First-principles data

tetragonal Ag1 Al2 Cu1 Se4 [#121] was studied in r2SCAN, where its strongest infrared line equals 315 cm-1, its strongest infrared line's intensity equals 1386 km/mol, its total infrared intensity equals 1977 km/mol and its highest polar longitudinal frequency equals 407 cm-1.
tetragonal F6 Ge1 Li2(001) surface [#136] (slab thickness = 8.8 Å) was studied in HSE06, where its surface ionization energy equals 10.10 eV.
Within r2SCAN, tetragonal Ga1 Sc1 Ta1 [#129] is found to have a mean Bader basin volume (Sc) of 12.3 Å³, a mean Bader basin volume (Ta) of 19.2 Å³ and a mean Bader basin volume (Ga) of 26.5 Å³.
tetragonal ordered Hg₀.₅Zn₀.₅S₂C₂N₂ [#82] was studied in r2SCAN, where its electrons per atom (filled shells, N 2p) equals 3.8, its band centre from the valence band top (filled shells, N 2p) equals -3.72 eV, its electrons per atom (filled shells, S 3p) equals 4.3 and its band centre from the valence band top (filled shells, S 3p) equals -2.17 eV.
rhombohedral Ho1 Na1 S2 [#166] (temp. 300 K) was studied in r2SCAN, where its cubic forces at classical thermal displacements percent of harmonic equals 20, its four phonon percent of heat carrying phonons scattering equals 10 and its tunnelling percent of conductivity equals 2.
Within r2SCAN, cubic Co3 Si1 [#225] is found to have a formation energy of -0.24 eV/atom.
Within r²SCAN with HSE06 band edges, TaSi₂ deposited on 6H-SiC (0001) (remark: this method failed its lab check) is found to have an electron barrier of 1.43 eV and a hole barrier of 1.48 eV. Measurements on TaSi2 on SiC (6H) find a Schottky barrier for electrons of 0.71 eV (n-type, as-deposited, Au/Ta-Si-N overlayers, ideality 1.55).
Fm-3m Li2Te(110) on C2/m Ga2O3(100) was studied in r²SCAN+rVV10 with HSE06 band edges, where its valence offset (film less substrate) equals 3.49 eV and its conduction offset (film less substrate) equals 2.24 eV.
The S vacancy in PbFCl-type YSF (at the defect's most favorable μ limit) was studied in r²SCAN with HSE06 band edges (remark: further charges may be stable), where its formation energy with Fermi level in mid gap equals -0.75 eV.
Mg incorporated on the Y sublattice in tetragonal P1 S4 Y1 [#142] (8a site at (0, 0.25, 0.38)) was studied in r²SCAN with HSE06 band edges, where its transition level above valence band (0/-1) equals 0.78 eV and its transition level below conduction band (0/-1) equals 2.43 eV.
monoclinic Cl1 F1 [#14] (under 3 GPa pressure) was studied in r²SCAN+D3(BJ), where its lowest optical phonon at the zone centre (negative if imaginary) equals 78.97 cm⁻¹.
Within r²SCAN + SOC, full-Heusler Rh₂MnSi is found to have an orbital moments (spins along a, Rh) of 0.012 μB and an orbital moments (spins along a, Mn) of 0.015 μB.
KAsH2 [Pmmn] was studied in r2SCAN, where its mean Bader basin volume (K) equals 23.4 Å³, its mean Bader basin volume (As) equals 42.5 Å³ and its mean Bader basin volume (H) equals 10.3 Å³.
Within r2SCAN, orthorhombic Al6 Ni6 Ti1 [#71] (remark: metallic, and in good metals electrons carry most of the heat) is found to have a bulk over shear modulus of 1.74, a longitudinal sound speed of 7.10 km/s, a transverse sound speed of 4.05 km/s, a mean sound speed of 4.50 km/s, a Debye temperature of 574 K and a minimum lattice thermal conductivity of 1.6 W/(m K).
orthorhombic Mn1 O4 V1 [#74] was studied in r²SCAN+U, where its highest phonon frequency equals 906 cm-1, its highest longitudinal phonon frequency at gamma equals 904 cm-1, its mean phonon frequency equals 408 cm-1, its Debye temperature of the mean phonon frequency equals 784 K, its widest phonon gap equals 0 cm-1 and its zero point energy equals 76.0 meV/atom.
Within PBEsol, orthorhombic Ca1 O3 Si1 [#63] is found to have a lowest optical phonon at the zone centre (negative if imaginary) of 181.3 cm⁻¹, a mean lattice thermal conductivity at 300 K of 23.36 W/(m K) and a mean lattice thermal conductivity at 300 K with a single isotope of each element of 23.74 W/(m K). Experiment gives Ca1 O3 Si1 (wollastonite, P-1) a thermal conductivity of 2.5 W/(m K).